Simulation summary

NdRhSi in I4₁md, No. 109 / r²SCAN (remark: 4f moments left out) / net magnetic moment: 0.00 μB/formula unit
In₄Ga₂O₉ in Cmcm, No. 63 / r²SCAN / net moment per formula unit: 0.00 μB
YMn3Nb3Ge6 in P6mm / vdW-DF-C09 (remark: another spin order may be lower) / net moment m per formula unit: 5.81 μ_B
Rb₂KInF₆ in P4₂/mmc, No. 131 / r²SCAN / magnetic moment: 0.00 μB/formula unit
Co₅Ni₃Si₂Ge₂ in Pmm2, No. 25 / AM05 (remark: another spin order may be lower) / total magnetic moment: 0.50 μB per formula unit
MgZnS₂ in Pna2₁, No. 33 / r2SCAN+rVV10 / total moment μ_tot: 0.00 μB per formula unit
Rb₂Mn₃SnO₉ in P6₃/m, No. 176 / r²SCAN (remark: another spin order may be lower) / total spin moment per formula unit: 9.0 μB
MnB₂I₈ in C2/m, No. 12 / r2SCAN+U+rVV10 / magnetic moment per formula unit: 0.00 μB
Mn₂ZnAl in P4/mmm, No. 123 / SCAN (remark: other calculations of this phase find no net moment) / total moment μ_tot: 5.87 μB per formula unit
CeMnNi4 in F-43m / r²SCAN / net magnetic moment: 5.02 μB per formula unit
Ti₂Mn₃Si in P6₃/mmc, No. 194 / r²SCAN (remark: the magnetic order is undecided) / magnetic moment: 1.18 μB/formula unit
L10 CoPt in P4/mmm, No. 123 / v2-sregTM / magnetic moment: 2.25 μB/formula unit
Li₆WO₆ in R3̄, No. 148 / GGA-PBEsol / total magnetic moment: 0.00 μB/formula unit
Ca₁₄CdZnO₁₆ in Pmmm, No. 47 / r2SCAN+U / net moment per formula unit: 0.00 μB
Pb₂₄O₂₃S in Amm2, No. 38 / HSE06+D3 / net magnetic moment: 0.00 μB per formula unit
Ba₃Er₂O₆ in Cmcm, No. 63 / HSE (remark: 4f moments left out) / magnetic moment: 0.00 μB per formula unit